compound  symmetry  case  functional  result
Rb2Pu3RuO12  P2  -  r²SCAN  calculated VBM–CBM gap 0.42 eV
lithium tartrate  P2_1/c  -  HSE06  calculated smallest valence-to-conduction band separation at the same k-point 6.22 eV; calculated band gap with SOC 6.22 eV
AcGaHfO5  C2/c  -  r2SCAN shifted to the HSE06 gap  refractive index at 589 nm for light polarized at 17° to a 1.92; refractive index at 589 nm at 39° to the c axis 1.95; refractive index at 589 nm for light polarized along b 1.96
C5H5FBrN  P21/m  at 1.5 GPa  HSE06+BSE  E_b (lowest direct exciton) 0.900 eV; energy of the lowest optically active exciton 2.705 eV; refractive index at 589 nm including excitonic effects 2.043
Ga3BN4  P1  -  r²SCAN  ρ_calc 5.50 g/cm³; cohesive energy 4.86 eV per atom
KNaS  Pnma  F substituting for S  r2SCAN with HSE06 band edges  number of unpaired electrons (q = +1) 0.00; number of unpaired electrons (q = 0) 1
Ni3In  P63/mmc  Ru substituting for In, 1 in 6  PBEsol+DMFT  maximum PM-phase persistent d-shell moment 0.334 Bohr magnetons; largest unscreened (instantaneous) d-shell local moment 1.593 Bohr magnetons
Mn15O20Br6  Fm-3m  -  r2SCAN+U shifted to the HSE06 gap  direct absorption coefficient at 589 nm 19 per μm; theoretical maximum power conversion efficiency of a 0.5 μm thick solar cell from direct absorption 24.9 %